Computed values

With DFT-r2SCAN, we obtain for monoclinic V2Al3 (No. 12) an elastic constant (C11) of 274 GPa, an elastic constant (C12) of 96.3 GPa, an elastic constant (C13) of 51.0 GPa, an elastic constant (C22) of 204 GPa, an elastic constant (C23) of 130 GPa and an elastic constant (C33) of 233 GPa.
Calculations on orthorhombic Eu2SnS4 (No. 55) with r2SCAN+rVV10 yield a states at the Fermi level of 0.65 per eV per atom.